Simulation summary

| Compound | Symmetry | Method | Permittivity at 633 nm (ε1) | Permittivity at 633 nm (ε2) |
|---|---|---|---|---|
| RuYSi | No. 62 | r2SCAN | 4.4 | 18 |
| Rh7Ga | Fm-3m | r2SCAN | -30 | 25 |
| Rh$_{6}$VHf | No. 123 | r2SCAN | -15 | 43 |
| Zn$_{6}$AuAg$_{5}$ | No. 65 | r2SCAN | -11 | 4.9 |
| AuCu$_{2}$Pd | No. 59 | r2SCAN | -9.5 | 15 |
| Pd$_{12}$Sr$_{2}$Si$_{7}$ | No. 174 | r2SCAN | -6.4 | 17 |
| ordered SrMg$_{0.5}$Zn$_{3.5}$ | No. 115 | r2SCAN | -15 | 11 |
| SnPt$_{2}$Y | No. 63 | r2SCAN | -0.87 | 16 |
| Al$_{4}$CoY | No. 63 | r2SCAN | 1.4 | 20 |
| Al$_{3}$Pt$_{4}$Sr$_{2}$Si | No. 115 | r2SCAN | -8.6 | 15 |
| Nb2Pd8As | Immm | r2SCAN | 14 | 33 |
| AlCu$_{2}$Ni$_{5}$ | No. 139 | r2SCAN | -13 | 21 |
| AgPd$_{2}$Fe | No. 160 | r2SCAN | -6.6 | 17 |
| Sr3Zn4Sn4 | Immm | r2SCAN | -1.1 | 18 |
| AuPdCs$_{2}$Br$_{6}$ | No. 139 | r2SCAN+rVV10 | -1.4 | 3.1 |
| In$_{5}$AuPd$_{6}$ | No. 71 | r2SCAN | -5.3 | 4.0 |
| Sr6Au2Ga | Fmmm | r2SCAN+rVV10 | -8.6 | 11 |
| Zn$_{2}$MgLa | No. 225 | r2SCAN | -12 | 22 |
| Ga$_{3}$Ru$_{2}$Y$_{3}$ | No. 63 | r2SCAN | -2.0 | 22 |
| AgPd$_{12}$Zr$_{3}$ | No. 123 | r2SCAN | 21 | 40 |
| Al$_{2}$Au$_{4}$ScCa | No. 166 | r2SCAN | -9.7 | 12 |
| Pd$_{4}$La$_{2}$Si$_{3}$P | No. 99 | r2SCAN | 0.27 | 11 |
| Sn$_{2}$Al$_{4}$La$_{3}$ | No. 189 | r2SCAN | 2.2 | 30 |
| Ga$_{2}$ZnMgSr | No. 119 | r2SCAN | 6.8 | 20 |